First-principles data

monoclinic K2MgZrSe4 (P2/m) / DFT-r2SCAN / non-SOC r2SCAN band gap: 1.14 eV
orthorhombic SrLaAgTe2Se (Cmcm) / DFT-r2SCAN / non-SOC r2SCAN band gap: 1.36 eV
rhombohedral Li4Sc3InS8 (R-3m) / DFT-r2SCAN / non-SOC r2SCAN band gap: 1.75 eV
InAlSe3 (P61) / DFT-r2SCAN / non-SOC r2SCAN band gap: 2.16 eV
monoclinic LaMoN3 (Pm) / DFT-r2SCAN / non-SOC r2SCAN band gap: 0.48 eV
C15H13ClN2O2 (P-1) / DFT-r2SCAN / non-SOC r2SCAN band gap: 2.69 eV
orthorhombic C14H12Br2S3 (P2_12_12) / DFT-r2SCAN / non-SOC r2SCAN band gap: 3.67 eV
monoclinic Ta4OTe9I4 (C2/c) / DFT-r2SCAN / non-SOC r2SCAN band gap: 0.62 eV
orthorhombic Ba2HgS3 (Pnma) / DFT-r2SCAN / non-SOC r2SCAN band gap: 1.80 eV
orthorhombic ZrI2Cl (Amm2) / DFT-r2SCAN / non-SOC r2SCAN band gap: 0.24 eV
orthorhombic CsNaTiO3 (Cmcm) / DFT-r2SCAN / non-SOC r2SCAN band gap: 3.94 eV
monoclinic InP3O9 (indium metaphosphate) (Cc) / DFT-r2SCAN / non-SOC r2SCAN band gap: 5.42 eV [lab value: InP3O9 (phase not stated): band gap 5.6 eV]
rhombohedral YIn(BO3)2 (R-3) / DFT-r2SCAN / non-SOC r2SCAN band gap: 4.69 eV
monoclinic K2Sc2TeS6 (C2/m) / DFT-r2SCAN / non-SOC r2SCAN band gap: 2.40 eV
monoclinic Mg2HfTiN4 (P2/m) / DFT-r2SCAN / non-SOC r2SCAN band gap: 0.90 eV
CsRbB2Cl8 (P-3) / DFT-r2SCAN / non-SOC r2SCAN band gap: 6.58 eV
tetragonal VBO4 (I-4) / DFT-r2SCAN / non-SOC r2SCAN band gap: 3.31 eV